Calculated properties

Within r²SCAN, Ca3MgSn2 (Ibam) is found to have a tin 5s occupation number per atom of 1.7, a normalized first moment of the occupied Sn 5s projected density of states about the VBM of -6.79 eV, a tin 5p occupation number per atom of 4.5 and a normalized first moment of the occupied Sn 5p projected density of states about the VBM of -1.25 eV.

Within r²SCAN+rVV10, C15H15NO (P21) is found to have a carbon 2p occupation number per atom of 2.8, a normalized first moment of the occupied C 2p projected density of states about the VBM of -4.05 eV, a hydrogen 1s occupation number per atom of 0.7, a normalized first moment of the occupied H 1s projected density of states about the VBM of -5.40 eV, an oxygen 2p occupation number per atom of 4.7 and a normalized first moment of the occupied O 2p projected density of states about the VBM of -3.07 eV.

Within r²SCAN, K₄Na₂TeO₆ (P2₁/c, monoclinic) is found to have a potassium 3p occupation number per atom of 5.9, a normalized first moment of the occupied K 3p projected density of states about the VBM of -12.69 eV, a tellurium 5s occupation number per atom of 0.7, a normalized first moment of the occupied Te 5s projected density of states about the VBM of -8.42 eV, a tellurium 5p occupation number per atom of 1.3 and a normalized first moment of the occupied Te 5p projected density of states about the VBM of -4.28 eV.

Within r²SCAN, Mg₆In₅Sb (P2/m, monoclinic) is found to have an indium 5s occupation number per atom of 1.5, a band center ε_5s − EF of occupied In states of -5.43 eV, an indium 5p occupation number per atom of 2.8, a band center ε_5p − EF of occupied In states of -3.07 eV, an antimony 5s occupation number per atom of 1.8 and a band center ε_5s − EF of occupied Sb states of -9.45 eV.

AuIn₅S₈ (F-43m, cubic) was studied in r²SCAN, where its gold 5d occupation number per atom equals 9.7, its normalized first moment of the occupied Au 5d projected density of states about the VBM equals -2.75 eV, its indium 5s occupation number per atom equals 0.9, its normalized first moment of the occupied In 5s projected density of states about the VBM equals -6.42 eV, its indium 5p occupation number per atom equals 1.5 and its sulfur 3p occupation number per atom equals 4.7.

Within r²SCAN, La₂Pt₄Zn₃Ga (P-4m2, tetragonal) is found to have a lanthanum 5d occupation number per atom of 2.2, a band center ε_5d − EF of occupied La states of -2.95 eV, a lanthanum 4f occupation number per atom of 0.2, a band center ε_4f − EF of occupied La states of -2.22 eV, a platinum 5d occupation number per atom of 9.1 and a band center ε_5d − EF of occupied Pt states of -3.46 eV.

C₄H₂₂Cl₃NdO₁₀ (P-1, triclinic) was studied in r²SCAN+rVV10, where its oxygen 2p occupation number per atom equals 4.9, its normalized first moment of the occupied O 2p projected density of states about the VBM equals -3.88 eV, its chlorine 3p occupation number per atom equals 5.6 and its normalized first moment of the occupied Cl 3p projected density of states about the VBM equals -0.81 eV.

Within r²SCAN, UNi₂SiC (Cmcm, orthorhombic) is found to have a uranium 6d occupation number per atom of 2.9, a uranium 5f occupation number per atom of 2.8, a band center ε_5f − EF of occupied U states of -0.89 eV, a nickel 3d occupation number per atom of 8.8, a band center ε_3d − EF of occupied Ni states of -2.51 eV and a silicon 3p occupation number per atom of 2.9.

Within r²SCAN+rVV10, C₁₁H₁₁NO₃S (P-1, triclinic) is found to have a carbon 2p occupation number per atom of 2.7, a normalized first moment of the occupied C 2p projected density of states about the VBM of -5.43 eV, a hydrogen 1s occupation number per atom of 0.7, a normalized first moment of the occupied H 1s projected density of states about the VBM of -5.98 eV, an oxygen 2p occupation number per atom of 4.6 and a normalized first moment of the occupied O 2p projected density of states about the VBM of -4.47 eV.

RbTl2InCl4 (P2/m) was studied in r²SCAN+rVV10, where its rubidium 4p occupation number per atom equals 6.0, its normalized first moment of the occupied Rb 4p projected density of states about the VBM equals -10.23 eV, its thallium 6s occupation number per atom equals 1.9, its normalized first moment of the occupied Tl 6s projected density of states about the VBM equals -4.13 eV, its thallium 6p occupation number per atom equals 0.7 and its indium 5s occupation number per atom equals 1.9.

Sr₂GaSi₃ (Pmm2, orthorhombic) was studied in r²SCAN, where its gallium 4s occupation number per atom equals 1.1, its band center ε_4s − EF of occupied Ga states equals -7.87 eV, its gallium 4p occupation number per atom equals 2.7, its band center ε_4p − EF of occupied Ga states equals -3.42 eV, its silicon 3p occupation number per atom equals 3.3 and its band center ε_3p − EF of occupied Si states equals -3.66 eV.

Within r²SCAN, CdSbO₂Cl (P2₁/m, monoclinic) is found to have a cadmium 4d occupation number per atom of 10, a normalized first moment of the occupied Cd 4d projected density of states about the VBM of -7.25 eV, an antimony 5s occupation number per atom of 1.6, a normalized first moment of the occupied Sb 5s projected density of states about the VBM of -6.12 eV, an antimony 5p occupation number per atom of 1.5 and a normalized first moment of the occupied Sb 5p projected density of states about the VBM of -3.42 eV.

Zr₂AgGa₂ (C2/m, monoclinic) was studied in r²SCAN, where its zirconium 4d occupation number per atom equals 3.0, its band center ε_4d − EF of occupied Zr states equals -1.62 eV, its silver 4d occupation number per atom equals 9.6, its band center ε_4d − EF of occupied Ag states equals -5.52 eV, its gallium 4s occupation number per atom equals 1.1 and its band center ε_4s − EF of occupied Ga states equals -6.80 eV.

Within r²SCAN+U, NaMnBO₃ (C2/c, monoclinic) is found to have a manganese 3d occupation number per atom of 5.2, a normalized first moment of the occupied Mn 3d projected density of states about the VBM of -2.23 eV, a boron 2p occupation number per atom of 1.1, a normalized first moment of the occupied B 2p projected density of states about the VBM of -5.46 eV, an oxygen 2p occupation number per atom of 5.1 and a normalized first moment of the occupied O 2p projected density of states about the VBM of -3.74 eV.

(I₂)(AsF₆) (C2/m, monoclinic) was studied in r²SCAN+rVV10, where its arsenic 4s occupation number per atom equals 0.6, its normalized first moment of the occupied As 4s projected density of states about the VBM equals -10.84 eV, its arsenic 4p occupation number per atom equals 0.9, its normalized first moment of the occupied As 4p projected density of states about the VBM equals -7.10 eV, its iodine 5p occupation number per atom equals 4.4 and its normalized first moment of the occupied I 5p projected density of states about the VBM equals -2.50 eV.

Within r²SCAN, Eu₂LuS₃ (P-3m1, trigonal) is found to have a sulfur 3p occupation number per atom of 4.6 and a band center ε_3p − EF of occupied S states of -4.91 eV.